Simulation summary

Q: What does r²SCAN give for CaCu$_2$S$_2$ [P$\bar{3}$m1]?
A: The electron Frohlich coupling is 0.503, the electron polaron binding is 19 meV, the electron polaron mass is 0.24 m_e, the hole Frohlich coupling is 0.888, the hole polaron binding is 33 meV and the hole polaron mass is 0.85 m_e.

Task: estimate the HSE06 result for In$_2$Al$_5$As$_6$Bi [R3m] (remark: doubtful: it includes the strain energy of another functional's geometry).
Answer: formation energy -0.42 eV per atom

Task: estimate the r²SCAN+rVV10 result for C$_{12}$H$_9$BrClN$_3$O$_4$ [P$\bar{1}$].
Answer: volume 11.1 Å³ per atom

Task: estimate the HSE06 result for epsilon-ferric oxide.
Answer: electronic permittivity 5.60, refractive index 2.37, birefringence 0.027, reflectance below the gap 0.165 and electronic polarisability 7.72 Å³ per formula unit
In the lab, Fe2O3 (haematite, R-3c) shows a size of the birefringence of 0.28 (at 589 nm). In the lab, Fe2O3 (hematite, R-3c) shows a refractive index of 3. In the lab, Fe2O3 (α, R-3c) shows an electronic permittivity of 7 (in the basal plane, 298 K, infrared-active phonon modes).